Simulation summary

| crystal | space group | method | volume-normalised absorption cross-section of a small spherical particle in water over 400–700 nm [μm²/μm³] | volume-normalised absorption cross-section of a small spherical particle in water over 700–1350 nm [μm²/μm³] |
|---|---|---|---|---|
| La2Te5 | Cmcm | r2SCAN+rVV10 | 22 | 4.2 |
| Sc<sub>2</sub>ZrRh<sub>4</sub>Zn | R-3m | r²SCAN | 16 | 5.8 |
| NiPdPt<sub>2</sub> | P4/mmm | r²SCAN | 14 | 2.5 |
| Ta<sub>2</sub>W<sub>2</sub>Ru | I4/mmm | r²SCAN | 8.9 | 4.0 |
| TiIrSe<sub>4</sub> | C2/m | r2SCAN+rVV10 | 12 | 4.9 |
| La2MgNi3Ga4 | P-4m2 | r²SCAN | 21 | 5.7 |
| Sc<sub>2</sub>CuGa<sub>9</sub> | P4/mmm | r²SCAN | 7.9 | 2.2 |
| Ca<sub>2</sub>PdGe<sub>3</sub> | P6/mmm | r²SCAN | 11 | 10 |
| Li2Mg2PdCuSn2 | P-4m2 | r²SCAN | 6.3 | 12 |
| CoPt<sub>2</sub>Se<sub>6</sub> | C2/m | r2SCAN+rVV10 | 12 | 4.5 |
| Ca<sub>3</sub>Zn<sub>3</sub>Ga<sub>8</sub> | Immm | r²SCAN | 10 | 4.2 |
| Li<sub>2</sub>Pd | P6/mmm | r²SCAN | 20 | 6.1 |